DFT results

crystal, space group, system, functional, formation energy [eV/atom]
tetragonal InGaCaS4, P4/nbm, -, r²SCAN+rVV10, -1.25
monoclinic Rb5Cs3Te4, Pm, -, PBEsol, -0.99
tetragonal HgK2SiTe4, I-42m, -, PET-MAD-S 1.6 (machine-learned potential), -0.69
triclinic MoBiO4, P-1, spin-restricted, r2SCAN, -1.73
orthorhombic C5H6AgN3O2, Fdd2, -, r²SCAN+rVV10, -0.08
rhombohedral InZnPSe, R3m, -, MACE-MPA-0+D3(BJ) (machine-learned potential), -0.41
tetragonal BiAl3Pd12, P4/mmm, -, r2SCAN, -0.52
rhombohedral In3LuSr2O8, R-3m, -, HSE06, -2.33